Computed values

At the r²SCAN+rVV10 level, TlAlSnTe3 (No. 63) shows an energy above hull of 51 meV/atom, a cohesive energy of 3.26 eV/atom, a density of 6.18 g/cm³ and a formation energy with spin-orbit coupling of -0.379 eV/atom.
According to DFT-r2SCAN, Sr3TiTa4O15 (Pc) has an energy above hull of 34 meV/atom, a cohesive energy of 6.97 eV/atom, a density of 6.92 g/cm³ and a formation energy with spin-orbit coupling of -3.293 eV/atom.
At the DFT-r2SCAN level, Sr2PtO4 (No. 64) shows an energy above hull of 27 meV/atom, a cohesive energy of 5.04 eV/atom, a density of 7.32 g/cm³ and a formation energy with spin-orbit coupling of -2.110 eV/atom.
At the DFT-r2SCAN level, Nb2Ru2BiAs (No. 6) shows an energy above hull of 60 meV/atom, a cohesive energy of 5.45 eV/atom, a density of 9.78 g/cm³ and a formation energy with spin-orbit coupling of -0.321 eV/atom.
According to r²SCAN+rVV10, C4H4ClN3 (P21/c) has an energy above hull of 341 meV/atom, a cohesive energy of 4.68 eV/atom and a density of 1.74 g/cm³.
According to DFT-r2SCAN, tremolite (Ca2Mg5Si8O22(OH)2) has an energy above hull of 0.0 meV/atom, a cohesive energy of 5.99 eV/atom and a density of 2.97 g/cm³. When it is measured, the density is 3 g/cm³ (tremolite, specific gravity of mineral).
According to r²SCAN+rVV10, MgZrSe3 (No. 11) has an energy above hull of 50 meV/atom, a cohesive energy of 4.66 eV/atom and a density of 4.87 g/cm³.
At the DFT-r2SCAN level, Cs3AmSb2O6 (No. 164) shows an energy above hull of 0.0 meV/atom, a cohesive energy of 4.20 eV/atom, a density of 5.89 g/cm³ and a formation energy with spin-orbit coupling of -2.003 eV/atom.
At the DFT-r2SCAN level, TlRaIO6 (No. 149) shows an energy above hull of 0.0 meV/atom, a cohesive energy of 3.60 eV/atom, a density of 6.91 g/cm³ and a formation energy with spin-orbit coupling of -1.154 eV/atom.
According to r²SCAN+U, FePtGaO6 (P-31c) has an energy above hull of 143 meV/atom, a density of 7.39 g/cm³ and a formation energy with spin-orbit coupling of -1.190 eV/atom.
At the DFT-r2SCAN level, Sr4Hf3O10 (No. 64) shows an energy above hull of 10 meV/atom, a cohesive energy of 6.78 eV/atom, a density of 7.15 g/cm³ and a formation energy with spin-orbit coupling of -3.561 eV/atom.
At the r²SCAN+rVV10 level, RbPuSeS (R3m) shows an energy above hull of 31 meV/atom, a cohesive energy of 4.43 eV/atom, a density of 6.05 g/cm³ and a formation energy with spin-orbit coupling of -1.837 eV/atom.
According to r²SCAN+U, Bi2CoTiO6 (No. 6) has an energy above hull of 45 meV/atom, a density of 7.44 g/cm³ and a formation energy with spin-orbit coupling of -1.818 eV/atom.
At the r²SCAN+U level, beta-VO(SO4) (Pnma) shows an energy above hull of 0.0 meV/atom and a density of 3.29 g/cm³. As measured, VO(SO4) (α, P4/n) has a density of 3.36 g/cm³ (powder, X-ray density).
According to r²SCAN+rVV10, C7H6O4 (No. 2) has an energy above hull of 173 meV/atom, a cohesive energy of 5.18 eV/atom and a density of 1.68 g/cm³.
According to r²SCAN+U, FeV(PO4)2 (No. 1) has an energy above hull of 18 meV/atom and a density of 3.42 g/cm³.
At the r²SCAN+U level, ZnPuF6·3H2O (P-1) shows an energy above hull of 0.0 meV/atom and a density of 4.83 g/cm³.
At the DFT-r2SCAN level, TlBa2InO5 (No. 46) shows an energy above hull of 0.0 meV/atom, a cohesive energy of 4.59 eV/atom, a density of 7.19 g/cm³ and a formation energy with spin-orbit coupling of -2.058 eV/atom.
At the r²SCAN+rVV10 level, C12H11HgI2N3O2 (No. 2) shows an energy above hull of 247 meV/atom, a cohesive energy of 4.73 eV/atom, a density of 2.92 g/cm³ and a formation energy with spin-orbit coupling of -0.148 eV/atom.
According to r²SCAN+U, Sr2NiIrO6 (No. 1) has an energy above hull of 0.0 meV/atom, a density of 7.12 g/cm³ and a formation energy with spin-orbit coupling of -2.021 eV/atom.
According to r²SCAN+U, Na3MnRh3O8 (No. 166) has an energy above hull of 5 meV/atom and a density of 5.51 g/cm³.
According to r²SCAN+rVV10, RbLiLaBr5 (No. 15) has an energy above hull of 83 meV/atom, a cohesive energy of 3.78 eV/atom and a density of 3.61 g/cm³.
At the r²SCAN+rVV10 level, Tl2TiBr2Cl4 (No. 12) shows an energy above hull of 2 meV/atom, a cohesive energy of 3.50 eV/atom, a density of 5.20 g/cm³ and a formation energy with spin-orbit coupling of -1.477 eV/atom.
According to r²SCAN+rVV10, Tl3In3SnI8 (No. 166) has an energy above hull of 54 meV/atom, a cohesive energy of 2.56 eV/atom, a density of 5.32 g/cm³ and a formation energy with spin-orbit coupling of -0.510 eV/atom.
According to r²SCAN+rVV10, C5H9NS2 (No. 2) has an energy above hull of 99 meV/atom, a cohesive energy of 4.27 eV/atom and a density of 1.42 g/cm³.
According to DFT-r2SCAN, HgAl4O7 (No. 15) has an energy above hull of 65 meV/atom, a cohesive energy of 5.65 eV/atom, a density of 4.68 g/cm³ and a formation energy with spin-orbit coupling of -2.756 eV/atom.
At the r²SCAN+rVV10 level, CaLaAgTe3 (No. 11) shows an energy above hull of 21 meV/atom, a cohesive energy of 4.30 eV/atom, a density of 5.95 g/cm³ and a formation energy with spin-orbit coupling of -1.436 eV/atom.
At the r²SCAN+U+rVV10 level, Cs2AgMnCl5 (No. 36) shows an energy above hull of 64 meV/atom and a density of 3.73 g/cm³.
At the DFT-r2SCAN level, Ra2Y(BO3)2Cl (No. 11) shows an energy above hull of 0.0 meV/atom, a cohesive energy of 6.30 eV/atom, a density of 5.73 g/cm³ and a formation energy with spin-orbit coupling of -3.146 eV/atom.
At the r²SCAN+rVV10 level, RbSnSbSe3 (No. 11) shows an energy above hull of 49 meV/atom, a cohesive energy of 3.19 eV/atom, a density of 4.84 g/cm³ and a formation energy with spin-orbit coupling of -0.649 eV/atom.
According to r²SCAN+rVV10, Tl2HgSnBr4 (No. 12) has an energy above hull of 43 meV/atom, a cohesive energy of 2.61 eV/atom, a density of 6.76 g/cm³ and a formation energy with spin-orbit coupling of -0.705 eV/atom.
According to r²SCAN+rVV10, TlH2SI (No. 51) has an energy above hull of 58 meV/atom, a cohesive energy of 2.65 eV/atom, a density of 4.24 g/cm³ and a formation energy with spin-orbit coupling of -0.301 eV/atom.